Calculated properties

crystal	symmetry	method	result
cubic Sr2NiO4	Fd-3m	r2SCAN	volume of the conventional unit cell 857.9 Å³; number of atoms in the cell 56; volume per atom 15.32 Å³
hexagonal Hf2GaC	P63/mmc	r2SCAN	unit-cell volume (8 atoms) 129.7 Å³
trigonal TaSi5C6	P3m1	LDA	volume of the unit cell 129.7 Å³; number of formula units Z 1
monoclinic Mn4FeNi5	C2/m	r2SCAN	conventional cell volume 245.3 Å³; number of formula units Z 2